First-principles data

hexagonal AlTa$_{2}$TiC$_{2}$ [P6$_{3}$/mmc] by HSE06 hybrid DFT -> calculated bandgap 0.00 eV
Nd3AsSe3 [P213] by HSE06 hybrid DFT (remark: 4f levels left out) -> calculated bandgap 1.48 eV
orthorhombic MgSrH$_{4}$ [Cmc2$_{1}$] by r2SCAN meta-GGA -> u$_{rms}$(Sr) along a at 298 K 0.086 Å, b-axis RMS displacement of Sr at 298 K 0.137 Å, 298 K rms displacement ⟨u_c²⟩^(1/2) of strontium atoms 0.115 Å, u$_{rms}$(Mg) along a at 298 K 0.099 Å, b-axis RMS displacement of Mg at 298 K 0.099 Å, 298 K rms displacement ⟨u_c²⟩^(1/2) of magnesium atoms 0.097 Å
tetragonal PdRhP [P4/nmm], in the unit cell of RhPdAs by SevenNet-l3i5 (machine-learned potential) -> incompressibility 103 GPa
monoclinic Ni$_{4}$PtFe$_{3}$ [C2/m], (010)-plane biaxial strain: -4.5%, cell clamped out of plane by GGA-PBEsol -> net magnetization 1.31 μ_B/atom
amorphous Si–Al–O–N (21 at.% Si, 17.9 at.% Al, 45.2 at.% O and 15.9 at.% N) by r2SCAN meta-GGA (remark: a learned potential made the glass) -> DC dielectric constant 6.677
DyNiSb2 [P4/nmm] by r2SCAN meta-GGA -> ΔE$_{f}$ -0.75 eV/atom
tetragonal HgNa$_{2}$O$_{2}$ [I4/mmm] by AFQMC on cohesion (against r²SCAN) -> AFQMC correction to the cohesive energy -0.03 eV/atom
orthorhombic hafnium oxide [Pca2$_{1}$], pair made of Hf-site Si and Hf-site Al by HSE06 hybrid DFT -> binding energy (E$_{F}$ at midgap, energy cost of separating the pair) 0.72 eV, binding energy (E$_{F}$ at the CBM, energy cost of separating the pair) 0.38 eV, binding energy (neutral pair from neutral constituents, energy cost of separating the pair) 0.69 eV
Cs3I2Cl [P-3m1] by r²SCAN+rVV10 -> V/N 50.8 Å3/atom
tetragonal AlInN$_{2}$ [I$\bar{4}$2d] by r2SCAN meta-GGA -> unsigned quadrupole coupling constant (QCC) of Al 2.12 MHz, frequency of the uppermost Al NQR line 0.635 MHz, principal component of the electric field gradient at the nitrogen site -2.38 ×10²¹ V/m², EFG asymmetry (N) 0.26, unsigned quadrupole coupling constant (QCC) of N 1.18 MHz, frequency of the uppermost N NQR line 0.959 MHz
apatite-type strontium fluorovanadate(0001) surface, terminated by half a plane of Sr over 3 O, from the bulk band edges by HSE06 hybrid DFT -> conduction band minimum below the vacuum level 1.22 eV